{"formula": "NaNd(SO4)2", "sg": "P-1", "xc": "DFT (r2SCAN)", "mean Bader charge (Na) [e]": 0.92, "mean Bader charge (Nd) [e]": 2.38, "mean Bader charge (S) [e]": 4.09, "mean Bader charge (O) [e]": -1.44}
{"formula": "SnMoS2Te2", "sg": "P-6m2", "xc": "PBEsol+DMFT", "largest lasting moment of a d shell in the paramagnet [μB]": 0.094, "largest instantaneous moment of a d shell [μB]": 1.797, "mass enhancement of the quasiparticles": 1.066}
{"formula": "indium oxide (In2O3)", "sg": "Pbcn", "xc": "DFT (r2SCAN)", "formation energy [eV per atom]": -1.81, "measured": "In2O3 (bixbyite, Ia-3): formation enthalpy -926 kJ/mol"}
{"formula": "Mg2In8Sn", "sg": "C2/m", "xc": "DFT (r2SCAN)", "interband ε2 (0.5 eV)": 185, "interband ε2 (0.75 eV)": 114, "interband ε2 (1 eV)": 72, "interband ε2 (1.25 eV)": 52, "interband ε2 (1.5 eV)": 36, "interband ε2 (2 eV)": 18}
{"formula": "CuGa3P2Te2", "sg": "P-4m2", "xc": "DFT (r2SCAN)", "remark": "doubtful", "mean electron effective mass [electron masses]": 0.16}
{"formula": "K3Cd2PdF9", "sg": "P-3m1", "xc": "r²SCAN shifted to the HSE06 gap", "refractive index at long wavelengths": 1.52, "electronic permittivity": 2.30, "refractive index at 589 nm": 1.53, "birefringence at long wavelengths": 0.015, "birefringence at 589 nm": 0.023, "Abbe number": 37}
{"formula": "Al2O3 (01-12) (R-3c) covered by ScAlN2 (010) (Pmc2_1) [wurtzite (10-10)], fit 2", "xc": "r²SCAN+rVV10", "work of separation [J/m²]": 1.72, "shortest distance across [Å]": 1.93, "interface dipole [eV]": -1.06}
{"formula": "Rb2Cu3FeF12", "sg": "C2/m", "xc": "hybrid DFT (HSE06)", "sizes of the largest moments within atomic spheres (Fe) [μB]": 4.07, "sizes of the largest moments within atomic spheres (Cu) [μB]": 1.07, "sizes of the largest moments within atomic spheres (F) [μB]": 0.14}